First-principles data

Cd5S4Te (space group I-4m2, tetragonal) by DFT-PBEsol => volume of the unit cell 528.1 Å³, number of atoms in the cell 20
Pd3Pt2Be4 (space group I4/mmm) by DFT-r2SCAN => volume of the unit cell (Z = 2) 209.9 Å³
BiLa6S4 (space group Cmcm, orthorhombic) by r²SCAN+rVV10 => volume of the conventional unit cell 1242 Å³, number of atoms in the cell 44
Ta4Se9 (space group Cm) by r²SCAN+rVV10 => cell volume V (26 atoms) 676.8 Å³
chalcopyrite SnBeP2 by DFT-r2SCAN => unit cell volume 318.0 Å³, number of formula units Z 4, volume per atom 19.87 Å³
Sr4SbBr5 (space group C2/m, monoclinic) by r²SCAN+D3(BJ)-ATM => cell volume (20 atoms) 748.3 Å³
NbSnSr2O6 (space group P4/mmm, tetragonal) by DFT-PBEsol => unit cell volume (10 atoms) 133.8 Å³
ZrBa3S5 (space group P4/mmm, tetragonal) by r²SCAN+rVV10 => unit-cell volume 265.7 Å³, number of formula units Z 1